Calculated properties

When Ba3GaN3HF [P-1] (gap: G0W0, wavelength: 193, period: 100, width: 30, height: 150) is calculated with r2SCAN with the gap of G₀W₀@r2SCAN, with independent particles, the 193 nm refractive index (RI) of the film is 2.22 and the film extinction coefficient at 193 nm is 1.13.

When MgPdF6 [R-3] (gap: HSE06, wavelength: 193, period: 100, width: 30, height: 150) is calculated with r2SCAN with the gap of HSE06, with independent particles, the 193 nm refractive index (RI) of the film is 2.42 and the film extinction coefficient at 193 nm is 0.81.